First-principles data

CsKO3Si in P-1
functional: DFT (r2SCAN)
conventional cell volume: 225.2 Å³
number of atoms in the cell: 12

intermetallic Ni3Pt4Cu in P4/mmm
functional: PET-OMat-S (machine-learned potential)
cell volume (8 atoms): 107.6 Å³

covellite copper(II) sulfide
functional: DFT (PBEsol)
volume of the conventional unit cell (12 atoms): 196.3 Å³

HfTa2Nb2C5 in Imm2
functional: DFT (PBE)
unit cell volume (Z = 2): 229.3 Å³

Al4CdP4Se in R3m
functional: r²SCAN+D3(BJ)
volume of the conventional unit cell (hexagonal axes, Z = 3): 646.6 Å³
volume per atom: 21.55 Å³

intermetallic BaSrPt in F-43m
functional: r²SCAN+rVV10
unit cell volume (12 atoms): 418.7 Å³

titanium tin carbide (Ti3SnC) in Pm-3m
functional: DFT (r2SCAN)
volume of the conventional unit cell (5 atoms): 75.90 Å³
volume per atom: 15.18 Å³

MoS2Se2Ta in P2/m
functional: rVV10
unit cell volume (Z = 2): 248.7 Å³
volume per atom: 20.73 Å³